Computed values

Calculations on rock-salt MgTe with TM yield a unit cell volume (Z = 4) of 204.7 Å³.